First-principles data

compound & symmetry & method & valence-band separation E$_{v1}$ − E$_{v2}$ [eV] \\
\hline
orthorhombic V$_{2}$U$_{2}$Cs$_{4}$O$_{13}$ & Pmmn & r2SCAN & 0.00 \\
Sr2WO5 & C2/c & r2SCAN & 0.03 \\
triclinic C$_{13}$H$_{9}$N$_{3}$O$_{6}$S$_{2}$ & P$\bar{1}$ & r²SCAN+rVV10 & 0.00 \\
Cs2Ge2S5 & C2/c & r²SCAN+rVV10 & 0.00 \\